DFT results

At the DFT-r2SCAN level, rhombohedral Sr4PtO6 (space group R-3c, No. 167) shows a unit-cell volume (hexagonal axes, Z = 6) of 980.8 Å³ and a volume per atom of 14.86 Å³. At the DFT-r2SCAN level, rhombohedral CaLuAgTe3 (space group R3m, No. 160) shows a unit-cell volume (hexagonal axes) of 566.8 Å³ and a number of atoms in the cell of 18. According to PET-OMat-S+D3(BJ) (machine-learned potential), beta-NaFeO2-type ZnGeN2 has a unit-cell volume of 183.6 Å³ and a number of formula units Z of 4. At the DFT-HSE06 level, tetragonal HgRhSi2 (space group P4/nmm, No. 129) shows a unit-cell volume of 129.5 Å³ and a number of formula units Z of 2. At the DFT-r2SCAN level, tetragonal Y5Au2Bi (space group I4/mcm, No. 140) shows a unit-cell volume of 869.4 Å³ and a number of atoms in the cell of 32. At the spline MEAM (force field) level, hexagonal Ti (space group P6/mmm, No. 191) shows a unit-cell volume of 51.72 Å³, a number of atoms in the cell of 3 and a volume per atom of 17.24 Å³. According to DFT-r2SCAN, monoclinic SnGe4SeTe4 (space group Cm, No. 8) has a unit-cell volume of 562.4 Å³ and a number of formula units Z of 2. At the revPBE level, tetragonal HfAu2 (space group I4/mmm, No. 139) shows a unit-cell volume (6 atoms) of 114.4 Å³ and a volume per atom of 19.07 Å³. According to SevenNet-l3i5 (machine-learned potential), orthorhombic ZrN (space group Immm, No. 71) has a unit-cell volume (4 atoms) of 49.13 Å³. According to DFT-r2SCAN, wolframite-type ScTaO4 has a unit-cell volume (12 atoms) of 140.7 Å³. At the r²SCAN+D4 level, orthorhombic ordered AlAs0.25Sb0.75 (space group Pmm2, No. 25) shows a unit-cell volume (8 atoms) of 219.3 Å³. According to DFT-r2SCAN, tetragonal ordered Cs0.5Rb0.5Au (space group I4_1/acd, No. 142) has a unit-cell volume of 2336 Å³, a number of atoms in the cell of 64 and a volume per atom of 36.50 Å³. At the DFT-PBEsol level, orthorhombic PtPd3Ge4 (space group Cmc2_1, No. 36) shows a unit-cell volume (32 atoms) of 508.9 Å³ and a volume per atom of 15.90 Å³. According to DFT-r2SCAN, cubic Sr2TiIrO6 (space group Fm-3m, No. 225) has a unit-cell volume of 483.2 Å³ and a number of atoms in the cell of 40. According to DFT-PBE, NaLiO (space group I4/mmm) has a unit-cell volume (24 atoms) of 374.6 Å³ and a volume per atom of 15.61 Å³. At the r²SCAN+rVV10 level, monoclinic Na3PaNp2Se6 (space group C2/m, No. 12) shows a unit-cell volume (24 atoms) of 630.0 Å³ and a volume per atom of 26.25 Å³. At the SevenNet-l3i5 (machine-learned potential) level, tetragonal ordered In0.5Ga0.5N (space group P-4m2, No. 115) shows a unit-cell volume (4 atoms) of 55.29 Å³. According to DFT-PBEsol, monoclinic Ca3VO4 (space group P2/c, No. 13) has a unit-cell volume of 195.6 Å³, a number of formula units Z of 2 and a volume per atom of 12.22 Å³. According to MACE-MPA-0 (machine-learned potential), hexagonal InBi5 (space group P-62m, No. 189) has a unit-cell volume (Z = 1) of 186.7 Å³. According to DFT-r2SCAN, TiPtAl (space group P-62c) has a unit-cell volume (18 atoms) of 285.3 Å³ and a volume per atom of 15.85 Å³. According to PET-MAD-S 1.6+D3(BJ) (machine-learned potential), cubic MgZn3Se4 (space group P-43m, No. 215) has a unit-cell volume of 185.4 Å³, a number of formula units Z of 1 and a volume per atom of 23.17 Å³. According to DFT-PBE, orthorhombic CuFeCoAu (space group Pmm2, No. 25) has a unit-cell volume (4 atoms) of 53.75 Å³. At the DFT-PBEsol level, GaN shows a unit-cell volume of 45.54 Å³, a number of formula units Z of 2 and a volume per atom of 11.39 Å³. At the r²SCAN+D3(BJ) level, orthorhombic TaPt (space group Pmma, No. 51) shows a unit-cell volume of 63.90 Å³ and a number of atoms in the cell of 4. According to SCAN+rVV10, BaPbBiTaO6 (space group Cm) has a unit-cell volume of 308.3 Å³, a number of formula units Z of 2 and a volume per atom of 15.42 Å³. According to DFT-PBEsol, Mo6RhGa (space group Pm-3) has a unit-cell volume of 119.3 Å³ and a number of atoms in the cell of 8. At the r²SCAN+U level, rhombohedral La2CuFeO6 (space group R-3, No. 148) shows a unit-cell volume (hexagonal axes, 30 atoms) of 353.7 Å³. According to PET-MAD-S 1.6 (machine-learned potential), PbCdSn2S4 (space group C2/m) has a unit-cell volume (16 atoms) of 391.0 Å³ and a volume per atom of 24.44 Å³. At the DFT-r2SCAN level, monoclinic LaTl5Te4 (space group C2/m, No. 12) shows a unit-cell volume (20 atoms) of 767.6 Å³ and a volume per atom of 38.38 Å³. According to PET-OMat-S (machine-learned potential), tetragonal Hf2V2GeSi (space group P4mm, No. 99) has a unit-cell volume of 98.00 Å³ and a number of formula units Z of 1. According to PBEsol+D3(BJ), orthorhombic Rb2AsPSe6 (space group Imm2, No. 44) (remark: doubtful: it relaxed to a cell whose proportions differ from the given one's by over 8%) has a unit-cell volume of 538.1 Å³ and a number of atoms in the cell of 20. According to r²SCAN+rVV10, rhombohedral PbPtF6 (space group R-3, No. 148) has a unit-cell volume (hexagonal axes, Z = 3) of 306.5 Å³.